DFT results

| crystal | symmetry | system | method | result |
|---|---|---|---|---|
| Zn3BeSe4 | P-43m | (110) surface, ending in ZnBeSe2 over Se, from the bulk band edges | DFT (r2SCAN) | CBM depth below vacuum 3.59 eV |
| BiCrTeO6 | P-31c | at 600 K | r²SCAN+U | a-axis lattice thermal conductivity of a single 100 nm grain 3.1 W/mK; grain-interior phonon thermal conductivity parallel to b at 100 nm grain size 3.1 W/mK; grain-interior phonon thermal conductivity parallel to c at 100 nm grain size 2.3 W/mK |